{"compound": "CsIClF", "space_group": "P21/m", "method": "r²SCAN", "cell volume V (8 atoms) [Å³]": 307.3}
{"compound": "Sn2Si2Ge3C", "space_group": "Cmm2", "method": "OFR2", "cell volume V (16 atoms) [Å³]": 336.8}
{"compound": "HoOs2Sn2", "space_group": "I4/mmm", "method": "PBEsol", "cell volume V [Å³]": 210.8, "number of formula units Z": 2, "volume per atom [Å³]": 21.08}
{"compound": "AgAuGa2Se4", "space_group": "I-4", "method": "PET-OMAD-S (machine-learned potential)", "cell volume V (Z = 2) [Å³]": 387.9, "volume per atom [Å³]": 24.25}
{"compound": "Cr4C3O", "space_group": "Cmmm", "method": "SevenNet-0 (machine-learned potential)", "remark": "doubtful: it relaxed to a cell whose proportions differ from the given one's by over 8%", "cell volume V [Å³]": 145.4, "number of atoms in the cell": 16}
{"compound": "Ba3As2P", "space_group": "P-62m", "method": "AM05", "cell volume V (Z = 2) [Å³]": 410.6}
{"compound": "Pb3HfZr2O9", "space_group": "Cmmm", "method": "PBE", "cell volume V (30 atoms) [Å³]": 439.3}
{"compound": "La2PTe", "space_group": "P4/mmm", "method": "MS0", "cell volume V (4 atoms) [Å³]": 122.6, "volume per atom [Å³]": 30.64}
{"compound": "geikielite (MgTiO3)", "space_group": "R-3", "method": "HSE06", "cell volume V (hexagonal axes, 30 atoms) [Å³]": 305.4}
{"compound": "Fe2B", "space_group": "I4/mcm", "method": "SevenNet-l3i5 (machine-learned potential)", "cell volume V (12 atoms) [Å³]": 108.3}
{"compound": "MnAu2Ag6", "space_group": "P-1", "method": "r²SCAN", "cell volume V [Å³]": 154.6, "number of formula units Z": 1}
{"compound": "lanthanum diantimonide (LaSb2)", "space_group": "Cmce", "method": "PET-OMAD-S (machine-learned potential)", "cell volume V [Å³]": 707.7, "number of formula units Z": 8}
{"compound": "rock-salt lanthanum monosulfide", "space_group": "Fm-3m", "method": "r²SCAN", "cell volume V [Å³]": 204.2, "number of formula units Z": 4, "volume per atom [Å³]": 25.52}
{"compound": "L10 CoPt", "space_group": "P4/mmm", "method": "PBEsol", "cell volume V (Z = 1) [Å³]": 25.83}
{"compound": "Ag2ZrSe3", "space_group": "C2/m", "method": "r²SCAN", "cell volume V (Z = 4) [Å³]": 542.2, "volume per atom [Å³]": 22.59}
{"compound": "InSi2VO8", "space_group": "I-4m2", "method": "LDA", "cell volume V [Å³]": 237.4, "number of formula units Z": 2}
{"compound": "LaAuCu4", "space_group": "F-43m", "method": "LDA", "cell volume V [Å³]": 355.6, "number of atoms in the cell": 24}
{"compound": "trirutile nickel tantalate", "method": "HSE06", "cell volume V [Å³]": 203.6, "number of atoms in the cell": 18}
{"compound": "Mg2PbSnS4", "space_group": "P2/m", "method": "r²SCAN", "cell volume V [Å³]": 173.6, "number of formula units Z": 1}
{"compound": "copper monosulfide (CuS)", "space_group": "P63/mmc", "method": "PBE", "cell volume V (Z = 2) [Å³]": 59.80, "volume per atom [Å³]": 14.95}
{"compound": "YZrN2", "space_group": "P4/mmm", "method": "r²SCAN", "cell volume V [Å³]": 52.76, "number of formula units Z": 1}
{"compound": "TaNbO5", "space_group": "Pm", "method": "MACE-MPA-0 (machine-learned potential)", "remark": "doubtful", "cell volume V (Z = 1) [Å³]": 100.3}
{"compound": "Hf2ZnGa5", "space_group": "Cmmm", "method": "r²SCAN", "cell volume V (16 atoms) [Å³]": 268.3}
{"compound": "iron germanide (FeGe)", "space_group": "Pm-3m", "method": "MACE-MPA-0 (machine-learned potential)", "cell volume V [Å³]": 23.42, "number of atoms in the cell": 2, "volume per atom [Å³]": 11.71}
{"compound": "Re2P", "space_group": "Pnma", "method": "r²SCAN", "cell volume V [Å³]": 163.7, "number of formula units Z": 4, "volume per atom [Å³]": 13.64}
{"compound": "C11H11NO4", "space_group": "P21", "method": "r²SCAN+rVV10", "cell volume V (Z = 2) [Å³]": 486.0, "volume per atom [Å³]": 9.000}
{"compound": "polonium dioxide (PoO2)", "space_group": "P42/mmc", "method": "r²SCAN", "cell volume V (Z = 2) [Å³]": 94.20}
{"compound": "ordered Ga0.5Al0.5P", "space_group": "P3m1", "method": "PBEsol", "cell volume V [Å³]": 243.5, "number of atoms in the cell": 12}
{"compound": "ordered Cd0.5Zn0.5Sn0.5Ge0.5O2", "space_group": "Pm", "method": "MACE-MPA-0 (machine-learned potential)", "cell volume V [Å³]": 129.7, "number of atoms in the cell": 8}
{"compound": "BiInS2", "space_group": "P21/m", "method": "r²SCAN+rVV10", "cell volume V [Å³]": 206.4, "number of formula units Z": 2}
{"compound": "lithium zinc arsenide (LiZnAs)", "space_group": "P4/nmm", "method": "LDA", "cell volume V (Z = 2) [Å³]": 98.16, "volume per atom [Å³]": 16.36}
{"compound": "zinc-blende aluminum arsenide", "space_group": "F-43m", "method": "PBEsol", "cell volume V [Å³]": 182.7, "number of formula units Z": 4}